Calculated properties

crystal; space group; case; method; theoretical band gap [eV]
Sr4ZnRe2O12 (strontium zinc rhenium oxide); #166; -; GW (G₀W₀@r2SCAN); 3.68
Rb3KS2; P-4m2; -; HSEsol; 2.83
Mg2InO4; I4/mmm; -; PBEsol; 0.00
CuAlSSe; #1; P1 chemical order, 58% hetero-pairs; HSE06; 2.66